Within r2SCAN with HSE06 band edges, Cr_Ti in strontium titanium oxide (Sr2Ti3O8) (C2/m) (Wyckoff site 4h, x = 0, y = 0.27, z = 0.5, growth conditions giving the lowest defect formation energy) is found to have a defect formation energy with EF halfway between the VBM and CBM of 0.49 eV.
Se vacancy in La2Ag2O2TeSe (P4mm) (in the growth that favours it most) was studied in r2SCAN with HSE06 band edges, where its defect formation energy with EF halfway between the VBM and CBM equals 1.73 eV.
Within r2SCAN with HSE06 band edges, Al_Zn in Ag2ZnSiSe4 (I-4) (under the most favorable growth conditions for the defect) is found to have a defect formation energy with EF halfway between the VBM and CBM of 0.39 eV.
Within r2SCAN with HSE06 band edges, Al on Mg's site in LiNbO3-type MgTiO3 (R3c) (in the growth that favours it most) (remark: further charges may be stable) is found to have a defect formation energy with EF halfway between the VBM and CBM of -1.05 eV.
Within r2SCAN+rVV10 with HSE06 band edges, N_Te in KAgHfTe2Se (P21/m) (Wyckoff site 2e at 0.41, 0.25, 0.63, growth conditions giving the lowest defect formation energy) is found to have a defect formation energy with EF halfway between the VBM and CBM of 1.48 eV.
N_Se in mercury zinc selenide (HgZn2Se3) (Cc) (4a (0.14, 0.26, 0.87), allowed μi giving the lowest defect ΔHf) was studied in r2SCAN+rVV10 with HSE06 band edges, where its defect formation energy with EF halfway between the VBM and CBM equals 3.15 eV.
Within r2SCAN with HSE06 band edges, V_Cu in yttrium copper oxide (Y3CuO6) (P-1) (host decomposition products as atomic reservoirs) is found to have a defect formation energy with EF halfway between the VBM and CBM of 2.92 eV.
Cl_O in ZnAl2O4 spinel (under the most favorable growth conditions for the defect) was studied in r2SCAN with HSE06 band edges (remark: further charges may be stable), where its defect formation energy with EF halfway between the VBM and CBM equals 2.19 eV.
Within r2SCAN with HSE06 band edges, F_O in AgAlGe2O6 (C2/c) (8f site at (0.12, 0.11, 0.69), in equilibrium with the host's decomposition products) is found to have a defect formation energy with EF halfway between the VBM and CBM of 1.90 eV.
Within r2SCAN with HSE06 band edges, V_N in magnesium zirconium nitride (MgZrN2) (R-3m) (under the most favorable growth conditions for the defect) (remark: further charges may be stable) is found to have a defect formation energy with EF halfway between the VBM and CBM of -0.22 eV.
Within r2SCAN with HSE06 band edges, V_Al in ZnAlPSe (R3m) (under the most favorable growth conditions for the defect) (remark: further charges may be stable) is found to have a defect formation energy with EF halfway between the VBM and CBM of 3.37 eV.
V_O in magnesium zinc oxide (Mg3ZnO4) (P-43m) (under the most favorable growth conditions for the defect) was studied in r2SCAN with HSE06 band edges (remark: further charges may be stable), where its defect formation energy with EF halfway between the VBM and CBM equals 2.06 eV.
V_Sn in spinel Sn3N4 (16d site (0.5, 0.5, 0.5), in equilibrium with the host's decomposition products) was studied in r2SCAN with HSE06 band edges (remark: further charges may be stable), where its defect formation energy with EF halfway between the VBM and CBM equals 5.39 eV.
Within r2SCAN with HSE06 band edges, erbium substituting for silver in Ag₃AuSeS (#199) (Wyckoff position 12b at (0.86, 0, 0.25), most favourable chemical potential limit for the defect) (remark: further charges may be stable) is found to have a defect formation energy with EF halfway between the VBM and CBM of 1.51 eV.
Within r2SCAN with HSE06 band edges, Br_S in orthorhombic LaS2 (4c site (0.39, 0.25, 0.14), most favorable growth conditions for this defect) is found to have a defect formation energy with EF halfway between the VBM and CBM of 0.55 eV.
Within r2SCAN with HSE06 band edges, Zn_S in magnesium zinc sulfide (MgZn3S4) (P-43m) (under the most favorable growth conditions for the defect) (remark: further charges may be stable) is found to have a defect formation energy with EF halfway between the VBM and CBM of 2.75 eV.
O_S in thorium sulfide (Th2S5) (Pbcn) (4c site (0, 0.75, 0.25), most favorable growth conditions for this defect) was studied in r2SCAN with HSE06 band edges, where its defect formation energy with EF halfway between the VBM and CBM equals 1.79 eV.
Cd vacancy in HgCdTe2 (Pmn21) (in the growth that favours it most) was studied in r2SCAN+rVV10 with HSE06 band edges, where its defect formation energy with EF halfway between the VBM and CBM equals 1.09 eV.
F_O in beta-Ba2TiO4 (Wyckoff site 4e at 0.28, 0.01, 0.57, growth conditions giving the lowest defect formation energy) was studied in r2SCAN with HSE06 band edges (remark: further charges may be stable), where its defect formation energy with EF halfway between the VBM and CBM equals -0.38 eV.
Within r2SCAN+rVV10 with HSE06 band edges, Cd_Mg in magnesium cadmium telluride (MgCdTe2) (I-42d) (under the most favorable growth conditions for the defect) is found to have a defect formation energy with EF halfway between the VBM and CBM of 0.00 eV.
Interstitial H in γ-InSe (R3m) (in the growth that favours it most) was studied in r2SCAN+rVV10 with HSE06 band edges, where its defect formation energy with EF halfway between the VBM and CBM equals 1.79 eV.
N_i in Mg2GaPN4 (Pmn21) (under the most favorable growth conditions for the defect) was studied in r2SCAN with HSE06 band edges, where its defect formation energy with EF halfway between the VBM and CBM equals 3.57 eV.
Li_Ca in tetragonal double perovskite Sr2CaWO6 (under the most favorable growth conditions for the defect) was studied in r2SCAN with HSE06 band edges (remark: further charges may be stable; The perfect crystal gains by a distortion that a defect or a carrier set off in another calculation, so it is probably unstable at 0 K, and these numbers are for the undistorted form), where its defect formation energy with EF halfway between the VBM and CBM equals -0.14 eV.
Within r2SCAN+rVV10 with HSE06 band edges, N on Se's site in SrLaAgSe2S (Cmcm) (in the growth that favours it most) (remark: further charges may be stable) is found to have a defect formation energy with EF halfway between the VBM and CBM of 3.69 eV.